Simulation summary

Compound; Space group; Theory; Remark; Highest optical phonon frequency at Γ [cm^-1]
CeNi; Pm-3m; DFT (PBEsol); without LO-TO splitting; 119
In5Al3As8; Cm; DFT (r2SCAN); without LO-TO splitting; 355
PbS2; I4/mcm; DFT (r2SCAN); without LO-TO splitting; 497
Sc3Al2GaN6; P3m1; PET-MAD-S 1.6+D3(BJ) (machine-learned potential); without LO-TO splitting; 809